Simulation summary

Ca3Zn4Al2 (C2/m) / DFT-r2SCAN / states at the Fermi level per eV per atom of its element (Ca 3d): 0.47 / states at the Fermi level per eV per atom of its element (Zn 3d): 0.008 / states at the Fermi level per eV per atom of its element (Al 3p): 0.58
NbW (P4/nmm) / DFT-r2SCAN / states at the Fermi level per eV per atom of its element (Nb 4d): 0.54 / states at the Fermi level per eV per atom of its element (W 5d): 0.36
V3CSb (Cmcm) / DFT-r2SCAN / states at the Fermi level per eV per atom of its element (V 3d): 0.92 / states at the Fermi level per eV per atom of its element (C 2p): 0.045 / states at the Fermi level per eV per atom of its element (Sb 5s): 0.016 / states at the Fermi level per eV per atom of its element (Sb 5p): 0.12
AcMg6In2 (P4/mmm) / DFT-r2SCAN / states at the Fermi level per eV per atom of its element (Ac 6d): 0.75 / states at the Fermi level per eV per atom of its element (Ac 5f): 0.089 / states at the Fermi level per eV per atom of its element (In 5s): 0.060 / states at the Fermi level per eV per atom of its element (In 5p): 0.34
LaAg2TeO6 (P21/c) / DFT-r2SCAN / states at the Fermi level per eV per atom of its element (Ag 4d): 0.44 / states at the Fermi level per eV per atom of its element (La 5d): 0.018 / states at the Fermi level per eV per atom of its element (La 4f): 0.008 / states at the Fermi level per eV per atom of its element (Te 5s): 0.001 / states at the Fermi level per eV per atom of its element (Te 5p): 0.008 / states at the Fermi level per eV per atom of its element (O 2p): 0.19
Li3CuP3 (C2/m) / DFT-r2SCAN / states at the Fermi level per eV per atom of its element (Cu 3d): 0.14 / states at the Fermi level per eV per atom of its element (P 3p): 0.32
Mg3IrZn8 (R3m) / DFT-r2SCAN / states at the Fermi level per eV per atom of its element (Ir 5d): 0.42 / states at the Fermi level per eV per atom of its element (Zn 3d): 0.006
AgNiTe (F-43m) / DFT-r2SCAN / states at the Fermi level per eV per atom of its element (Ag 4d): 0.11 / states at the Fermi level per eV per atom of its element (Ni 3d): 0.89 / states at the Fermi level per eV per atom of its element (Te 5s): 0.038 / states at the Fermi level per eV per atom of its element (Te 5p): 0.55